{"compound": "BaPt2InGa", "space_group": "No. 129", "method": "r2SCAN", "calculated band gap with spin-orbit coupling [eV]": 0.00}
{"compound": "BaAg3Sn", "space_group": "Imma", "method": "r2SCAN", "calculated band gap with spin-orbit coupling [eV]": 0.00}